O3SnSr in Imma, electrons
functional: HSE06 + SOC
Seebeck coefficient at 900 K and a carrier concentration of 1e+18 cm⁻³: -489 μV/K
Seebeck coefficient at 900 K and a carrier concentration of 1e+19 cm⁻³: -294 μV/K
Seebeck coefficient at 900 K and a carrier concentration of 1e+20 cm⁻³: -121 μV/K

TeZn in F-43m, holes
functional: r2SCAN + SOC
Seebeck coefficient at 900 K and a carrier concentration of 1e+18 cm⁻³: 607 μV/K
Seebeck coefficient at 900 K and a carrier concentration of 1e+19 cm⁻³: 410 μV/K
Seebeck coefficient at 900 K and a carrier concentration of 1e+20 cm⁻³: 222 μV/K
Seebeck coefficient at 900 K and a carrier concentration of 1e+21 cm⁻³: 87 μV/K

Ge3O8Sn in Immm, electrons
functional: HSE06 + SOC
Seebeck coefficient at 900 K and a carrier concentration of 1e+18 cm⁻³: -463 μV/K
Seebeck coefficient at 900 K and a carrier concentration of 1e+19 cm⁻³: -269 μV/K
Seebeck coefficient at 900 K and a carrier concentration of 1e+20 cm⁻³: -104 μV/K

AlCl3 in C2/m, holes
functional: r2SCAN + SOC
Seebeck coefficient at 900 K and a carrier concentration of 1e+18 cm⁻³: 827 μV/K
Seebeck coefficient at 900 K and a carrier concentration of 1e+19 cm⁻³: 628 μV/K
Seebeck coefficient at 900 K and a carrier concentration of 1e+20 cm⁻³: 431 μV/K
Seebeck coefficient at 900 K and a carrier concentration of 1e+21 cm⁻³: 240 μV/K